DFT results

1. Cu5SbCl12 (No. 12): HSE06 hybrid DFT max. abs. magnetic moment per Cu atom (within atomic spheres) 0.66 μ_B, max. abs. magnetic moment per Cl atom (within atomic spheres) 0.14 μ_B
2. ZnGa2Te4 (No. 111): r2SCAN+rVV10 formation energy relative to the convex hull 7 meV per atom, cohesive energy per atom 2.98 eV/atom, ρ 5.67 g/cm3, ΔEf with SOC -0.431 eV/atom; vs experiment: ZnGa2Te4 (phase not stated): density = 5.67 g/cm³ (structure assignment uncertain)
3. AgSc2In (Pmmm): r2SCAN meta-GGA mean atomic volume 21.2 Å³ per atom
4. CsTlAgCl3 (No. 11): r2SCAN+rVV10 formation energy per atom -1.37 eV/atom
5. Co2FeSnO6 (No. 146): r2SCAN+U formation energy per atom -1.52 eV/atom
6. Mg3MnS4 (No. 13), 300 K: r2SCAN meta-GGA phonon frequency below which 50% of the heat is carried for a grain size of 100 nm 102 cm-1, phonon frequency below which 90% of the heat is carried for a grain size of 100 nm 262 cm-1
7. La4Co3O10 (No. 14): r2SCAN+U O 2p PDOS per atom integrated over occupied states 4.9, DOS-weighted average of E − EF over occupied O 2p states -3.35 eV
8. CdSc2Se4 (No. 111), in the CdGa2Se4 lattice: r2SCAN+D3(BJ) theoretical band-gap energy 1.92 eV